First-principles data

We ran r2SCAN on NaLi2Bi [Fm-3m] (lattice fixed to that of NaLi2Sb) and found that its electron effective mass m* is 0.27 m0. We ran PBEsol on CdZnSe2 [P-4m2] and found that its electron effective mass m* is 0.07 m0.